At the PET-OMAD-S (machine-learned potential) level, AuInSe$_{2}$ (space group R-3m, no. 166) shows a unit cell volume (hexagonal axes, Z = 3) of 325.9 Å³ and a volume per atom of 27.16 Å³.
According to HSE06, ordered Si$_{0.75}$Ge$_{0.25}$SSe (space group P1, no. 1) has a unit cell volume of 302.4 Å³, a number of atoms in the cell of 12 and a volume per atom of 25.20 Å³.
At the r2SCAN level, Cr$_{5}$Se$_{6}$S$_{2}$ (space group P-3m1, no. 164) shows a unit cell volume of 258.3 Å³ and a number of formula units Z of 1.
At the HSEsol level, NaBH4 (space group P42/nmc) shows a unit cell volume (12 atoms) of 105.2 Å³.
According to rVV10, Ta$_{4}$MoTe$_{10}$ (space group R3m, no. 160) has a unit cell volume (hexagonal axes) of 1250 Å³ and a number of atoms in the cell of 45.
According to r2SCAN, UCdPN (space group P4/nmm, no. 129) has a unit cell volume (Z = 2) of 145.8 Å³.
According to PBE, VNbCP (space group R3m, no. 160) has a unit cell volume (hexagonal axes, 12 atoms) of 151.5 Å³.
At the PET-OMAD-S (machine-learned potential) level, YInN$_{2}$ (space group R-3m, no. 166) shows a unit cell volume (hexagonal axes, 12 atoms) of 160.3 Å³.
According to r2SCAN, wadsleyite (Mg2SiO4) (space group Imma) has a unit cell volume of 537.6 Å³ and a number of formula units Z of 8.
At the SevenNet-l3i5 (machine-learned potential) level, ordered Ba$_{0.75}$Sr$_{0.25}$SnO$_{3}$ (space group Pmm2, no. 25) shows a unit cell volume of 289.7 Å³ and a number of atoms in the cell of 20.
According to r2SCAN+SOC, Hf$_{2}$Nb$_{2}$CN$_{3}$ (space group Cmmm, no. 65) has a unit cell volume of 182.4 Å³ and a number of atoms in the cell of 16.
According to r2SCAN, SrY$_{2}$GeN$_{4}$ (space group Cmcm, no. 63) has a unit cell volume of 475.2 Å³ and a number of formula units Z of 4.
At the r2SCAN level, CaIr$_{3}$Ga$_{2}$ (space group P6/mmm, no. 191) shows a unit cell volume of 103.3 Å³ and a number of formula units Z of 1.
According to MACE-MPA-0 (machine-learned potential), CoAgSi2 (space group Pmc21) (remark: doubtful: it relaxed to a cell whose proportions differ from the given one's by over 8%) has a unit cell volume of 111.8 Å³ and a number of formula units Z of 2.
According to PET-OMat-S (machine-learned potential), tetragonal zirconium trialuminide has a unit cell volume (Z = 4) of 279.3 Å³.
At the TPSS level, Co$_{3}$Ni (space group P6$_{3}$/mmc, no. 194) shows a unit cell volume of 83.99 Å³ and a number of formula units Z of 2.
At the r2SCAN level, TiMn4Co10Ga5 (space group R-3m) shows a unit cell volume (hexagonal axes, 60 atoms) of 700.2 Å³.
At the rigid-ion Morse (force field) level, germania (space group P6$_{4}$22, no. 181) shows a unit cell volume of 153.8 Å³, a number of atoms in the cell of 9 and a volume per atom of 17.09 Å³.
According to r2SCAN, TiTa$_{2}$Mo (space group F-43m, no. 216) has a unit cell volume of 271.2 Å³ and a number of atoms in the cell of 16.
According to r2SCAN+rVV10, Gd2MoO6 (space group C2/c) has a unit cell volume of 939.6 Å³ and a number of formula units Z of 8.
According to PBEsol, CdHg5Te6 (space group P1) has a unit cell volume (12 atoms) of 360.2 Å³.
According to r2SCAN, NbRuMo$_{4}$ (space group Cmmm, no. 65) has a unit cell volume (Z = 2) of 188.0 Å³ and a volume per atom of 15.66 Å³.
At the PBEsol level, Rb$_{4}$MoS$_{4}$ (space group P-43m, no. 215) shows a unit cell volume of 288.2 Å³ and a number of formula units Z of 1.
According to r2SCAN, NiFe2O4 (space group Imma) has a unit cell volume (Z = 8) of 578.5 Å³.
According to PBEsol, CsYCdSe$_{3}$ (space group Cmcm, no. 63) has a unit cell volume (Z = 4) of 734.5 Å³ and a volume per atom of 30.60 Å³.
At the PBEsol level, LiGaS2 (space group Pmn21) shows a unit cell volume (8 atoms) of 162.2 Å³.
According to PBEsol, LiPbAs (space group P42/mmc) has a unit cell volume (6 atoms) of 163.3 Å³ and a volume per atom of 27.21 Å³.
According to r2SCAN, GaY$_{3}$N$_{4}$ (space group C2/m, no. 12) has a unit cell volume of 216.5 Å³ and a number of formula units Z of 2.
According to PBEsol, SrInO3 (space group Pm-3m) has a unit cell volume (Z = 1) of 71.09 Å³ and a volume per atom of 14.22 Å³.
According to HSE06, Ba$_{2}$Sc$_{2}$O$_{5}$ (space group Pbam, no. 55) has a unit cell volume of 280.4 Å³ and a number of atoms in the cell of 18.
According to PET-OMat-S (machine-learned potential), Pt$_{3}$TeO$_{6}$ (space group R3, no. 146) has a unit cell volume (hexagonal axes) of 408.0 Å³ and a number of formula units Z of 3.
At the MACE-MPA-0 (machine-learned potential) level, Fe$_{6}$Ga$_{2}$C (space group P4/mmm, no. 123) shows a unit cell volume of 102.1 Å³, a number of atoms in the cell of 9 and a volume per atom of 11.34 Å³.